| Formula | Space group | Functional | Result |
|---|---|---|---|
| HfPdAgCd | F-43m, #216 | MS-PBEl | conventional cell volume (Z = 4) 285.2 Å³ |
| CaYFe4O7 | C2, #5 | PBE+U | volume of the unit cell 350.7 Å³; number of formula units Z 2 |
| W2(HPO4)3(PO4) | P1 | r²SCAN+U | conventional cell volume 286.8 Å³; number of formula units Z 1 |
| HfMoP | P-62m | HSE12 | unit-cell volume (Z = 3) 139.0 Å³; volume per atom 15.44 Å³ |
| CsRbNaAlH6 | F-43m, #216 | SCAN | unit cell volume 593.9 Å³; number of atoms in the cell 40 |
| Cs4Pu3Si4O17 | C2/m, #12 | r2SCAN meta-GGA | unit cell volume (Z = 2) 981.1 Å³ |
| PtAg | R-3m | r2SCAN meta-GGA | cell volume (hexagonal axes) 192.7 Å³; number of atoms in the cell 12 |
| BaTiSe3 (barium titanium selenide) | Pm-3m, #221 | HISS | cell volume (Z = 1) 126.5 Å³ |
| BaCu6As2 | P4/mmm, #123 | r2SCAN meta-GGA | cell volume V (Z = 1) 152.2 Å³; volume per atom 16.91 Å³ |
| B2 TiFe | - | r2SCAN meta-GGA | volume of the conventional unit cell 25.39 Å³; number of atoms in the cell 2 |
| Sm3Cu3Sb4 | I-43d | HSE06 hybrid DFT | unit cell volume (40 atoms) 902.0 Å³; volume per atom 22.55 Å³ |
| KCdSb | P4/nmm, #129 | MACE-MPA-0 (machine-learned potential) | volume of the unit cell 199.2 Å³; number of formula units Z 2 |
| Lu2MgAl4HfO12 | Pm, #6 | HSE06 hybrid DFT | unit-cell volume (20 atoms) 192.2 Å³ |
| MS2-lithium monoboride | - | r2SCAN meta-GGA | volume of the conventional unit cell (Z = 4) 93.84 Å³ |
| InGaO3 | R-3, #148 | r2SCAN meta-GGA | cell volume (hexagonal axes, 30 atoms) 333.8 Å³; volume per atom 11.13 Å³ |
| Zr3AsN3 | C2/m, #12 | r2SCAN meta-GGA | cell volume V 453.9 Å³; number of atoms in the cell 28 |